{"formula": "SrSiAs2", "sg": "I-42d", "xc": "r2SCAN+rVV10 and r2SCAN", "electron Fröhlich coupling constant": 0.763, "e⁻ polaron binding energy [meV]": 16, "polaron-renormalized electron effective mass [m_0]": 0.45, "hole Fröhlich parameter αh": 0.655, "Eb (hole polaron) [meV]": 14, "effective mass of the hole polaron [m_0]": 0.34}
{"formula": "K2(OH)Br", "sg": "P2_1/m", "xc": "DFT-r2SCAN", "electron Fröhlich coupling constant": 3.57, "e⁻ polaron binding energy [meV]": 106, "polaron-renormalized electron effective mass [m_0]": 0.94, "average LO phonon energy [meV]": 28}